Compound; Symmetry; Theory; Result
NiHfBC; Cmcm; r²SCAN; "unit cell volume (16 atoms) 168.5 Å³; volume per atom 10.53 Å³"
NiAs-type MgSe; P63/mmc; GGA-PBE; "unit cell volume 85.99 Å³; number of formula units Z 2"
Ag2IBr; P4/mmm; GFN1-xTB (tight binding); unit-cell volume (4 atoms) 108.3 Å³
NbRb2I4Cl2; C2/m; r2SCAN+rVV10; "cell volume 645.5 Å³; number of atoms in the cell 18"
TiFe2B2; Pmm2; r²SCAN; unit-cell volume (Z = 4) 198.8 Å³
Fe2AgGe; P-3; r²SCAN; "unit cell volume (Z = 18) 1025 Å³; volume per atom 14.24 Å³"
Ir3Ag2Pt; P4mm; LDA; "conventional cell volume 88.47 Å³; number of formula units Z 1"
AgYSe2; R-3m; LAK; "unit cell volume (hexagonal axes) 308.7 Å³; number of atoms in the cell 12"
LiCuFe3Se4; P-43m; r²SCAN; "unit-cell volume 191.1 Å³; number of formula units Z 1"
ordered ZrSe1.5Te0.5; P3m1; r2SCAN+D3(BJ); conventional cell volume (6 atoms) 161.0 Å³
Pu4CdO12; C2/m; r2SCAN+U; "volume of the unit cell 555.6 Å³; number of atoms in the cell 34"
Pt8Cu; I4/mmm; HSE; cell volume V (18 atoms) 266.4 Å³
Mn2SiO4 (manganese orthosilicate); Pnma; r2SCAN+U; "unit cell volume (Z = 4) 325.6 Å³; volume per atom 11.63 Å³"
SnGaCa2N3; P4/nmm; r²SCAN; volume of the conventional unit cell (Z = 2) 217.6 Å³
MoTaN2; P-3m1; GGA-PBE; conventional cell volume (Z = 1) 41.88 Å³
Ga4ScN5; I-4m2; r²SCAN; "unit cell volume 240.6 Å³; number of formula units Z 2"
HfVIr6; Fm-3m; SevenNet-0 (machine-learned potential); unit-cell volume (Z = 4) 477.8 Å³
Ga3AlInBP6; Cm; r²SCAN; "conventional cell volume 471.2 Å³; number of formula units Z 2"
Zn3STe2; P3m1; GAM; "unit-cell volume 333.0 Å³; number of formula units Z 2"
Al8Ir2Ti; Immm; r²SCAN; volume of the conventional unit cell (Z = 2) 337.3 Å³
VPtS4; P2/m; r2SCAN+rVV10; "unit cell volume 110.3 Å³; number of atoms in the cell 6; volume per atom 18.38 Å³"
sarcopside Fe3P2O8; -; PBE+U; cell volume V (Z = 2) 314.9 Å³
NiCo2Si6; P-3m1; SevenNet-l3i5 (machine-learned potential); "cell volume V 116.3 Å³; number of formula units Z 1; volume per atom 12.93 Å³"
CuS (copper(II) sulfide); Pmmn; r2SCAN+D3(BJ); "unit cell volume 67.40 Å³; number of formula units Z 2"